Computed values

Within r2SCAN, TiCrB4 (space group Immm) is found to have an imaginary dielectric function ε2 (interband only) at 3 eV of 13 and an imaginary dielectric function ε2 (interband only) at 5 eV of 9.5. ZrHf2Se5S (space group Cm) was studied in HSE06+D3(BJ), where its hole conductivity effective mass (directional harmonic mean) equals 0.577 m₀. Within r2SCAN, monoclinic CsAlH₅As₃O₁₂ (space group Cc, no. 9) is found to have a single-crystal elastic constant C11 of 111 GPa, a single-crystal elastic constant C12 of 27.8 GPa, a single-crystal elastic constant C13 of 26.7 GPa, a single-crystal elastic constant C22 of 56.7 GPa, a single-crystal elastic constant C23 of 23.0 GPa and a single-crystal elastic constant C33 of 60.8 GPa. Cu(100) deposited on V₃Sb(100) was studied in r2SCAN+rVV10, where its work of separation per unit area equals 3.15 J m-2, its shortest interatomic distance across the interface equals 2.54 Å and its work function of Cu minus that of V₃Sb equals 0.56 eV. Within r2SCAN+U+rVV10, tetragonal (NH₄)₂MnCl₄·2H₂O (space group I4̄2m, no. 121) is found to have a shortest H–O distance of 0.97 Å, a shortest N–H distance of 1.03 Å, a shortest Mn–O distance of 2.16 Å and a shortest H–Cl distance of 2.26 Å. Within r2SCAN+rVV10 with HSE06 band edges, MnIr(112)/SiS₂(010) (remark: this method failed a lab check: a barrier's change between two metals on one substrate) is found to have an electron barrier height of 2.37 eV and a hole barrier height of 1.51 eV. Rb4In2S5 (space group P-1) was studied in r2SCAN+rVV10, where its high-frequency edge of the phonon DOS equals 367 cm⁻¹, its ωLO,max at Γ equals 367 cm⁻¹, its DOS-weighted average phonon frequency ωav equals 140 cm⁻¹, its ΘD from the first moment of the phonon DOS equals 269 K, its largest gap in the vibrational density of states (VDOS) equals 55 cm⁻¹ and its vibrational zero-point energy equals 26.1 meV atom⁻¹. Ge(P) in monoclinic BaCuSi₂P₃ (space group P2₁/m, no. 11) (site 4f at 0.38 0.55 0.25) was studied in HSE06, where its trap level Et − Ev (-/0) equals 0.41 eV and its trap depth Ec − Et (-/0) equals 0.72 eV.